[rev-vdW-DF2] Ge2TeI2 (space group R-3m): net moment = 0.00 μB/formula unit
[r²SCAN+rVV10] Mg2SnSe4 (space group Cmmm): net moment = 0.00 μB/formula unit
[HSE] BeAl2SnO6 (space group Pnma): net moment = 0.00 μB/formula unit
[r²SCAN] Cu2ZnGa (space group Pnma): net moment = 0.00 μB/formula unit
[r²SCAN+rVV10] MgIn2S4 (space group Imma): net moment = 0.00 μB/formula unit
[r²SCAN] Li2Ba2Mn6P4OSe2 (space group I4/mmm): net moment = 0.00 μB/formula unit
[r²SCAN] CaSc2O4 (space group Pnma): net moment = 0.00 μB/formula unit
[r²SCAN] BaMo(PO4)2 (space group C2/m): net moment = 0.00 μB/formula unit
[r²SCAN] Ba2ZrRuO6 (space group Fm-3m): net moment = 2.0 μB/formula unit
[r²SCAN+rVV10] Na2OH6F6 (space group P21/c): net moment = 0.00 μB/formula unit
[HSE] Bi2CdO4 (space group I41/amd): net moment = 0.00 μB/formula unit
[r²SCAN+rVV10] KSb2 (space group C2/m): net moment = 0.00 μB/formula unit
[r²SCAN+SOC] BaCaRuAlO6 (space group F-43m) (remark: not the ground state): net moment = 2.99 μB/formula unit
[r²SCAN+rVV10] InCr2BS6 (space group P42/nnm): net moment = 0.00 μB/formula unit
[r²SCAN] ZnCdCuO3 (space group P4mm): net moment = 0.21 μB/formula unit
[r²SCAN] Ba4Cu3TiO9 (space group Pm-3n): net moment = 0.00 μB/formula unit
[r²SCAN+rVV10] Rb2ZrTe3 (space group P21/c): net moment = 0.00 μB/formula unit
[r²SCAN+U] CaTi5O11 (space group Pnma): net moment = 0.00 μB/formula unit
[r²SCAN] Ca(N3)2 (space group Fddd): net moment = 0.00 μB/formula unit
[DFT-LDA] MnTiO3 (space group Imma) (remark: not the ground state): net moment = 5.0 μB/formula unit
[DFT-LDA] VF4 (space group P21/c) (remark: other calculations of this phase find no net moment): net moment = 1.0 μB/formula unit
[r²SCAN] SrPbZr2S6 (space group Pmc21): net moment = 0.00 μB/formula unit
[r²SCAN] BaCu4AlGe3 (space group Cmcm): net moment = 0.00 μB/formula unit
[r²SCAN] Zr3NbC (space group C2/m): net moment = 0.00 μB/formula unit